Simulation summary

At the PET-OMat-S (machine-learned potential) level, MgY2Ag (Amm2) shows a unit-cell volume (8 atoms) of 209.1 Å³ and a volume per atom of 26.14 Å³. According to DFT-r2SCAN, F6 Li2 Rb1 Y1 (P2$_{1}$/m) has a unit cell volume (20 atoms) of 248.4 Å³ and a volume per atom of 12.42 Å³. At the r²SCAN+rVV10 level, Ag1 Sb1 Sn1 Te3 (P2$_{1}$/m) shows a unit-cell volume (12 atoms) of 360.5 Å³. According to DFT-PBEsol, Ga1 Mn4 V3 (Im-3m) has a unit cell volume of 185.4 Å³ and a number of formula units Z of 2. According to DFT-r2SCAN, Cd6 S4 Se1 Sn2 Te3 (Fmm2) has a cell volume of 1572 Å³ and a number of formula units Z of 4. According to DFT-r2SCAN, Ag1 Al6 Cu1 Nb4 (C2/m) has a conventional cell volume (24 atoms) of 383.8 Å³ and a volume per atom of 15.99 Å³. At the r²SCAN+U level, B2 O5 V1 (Amm2) shows a unit-cell volume of 165.8 Å³, a number of formula units Z of 2 and a volume per atom of 10.36 Å³. At the r²SCAN+SOC level, Ga3 Mg3 Pt2 Zn1 (P-62m) shows a volume of the unit cell of 145.6 Å³, a number of formula units Z of 1 and a volume per atom of 16.18 Å³.